Simulation summary

Q: What does r²SCAN give for Sm2Pt2Ag in P4/mbm?
A: The unit cell volume is 224.6 Å³, the number of formula units Z is 2 and the volume per atom is 22.46 Å³.

Q: What does PET-OMat-S (machine-learned potential) give for HfTaSi in No. 129?
A: The cell volume V is 107.6 Å³, the number of atoms in the cell is 6 and the volume per atom is 17.93 Å³.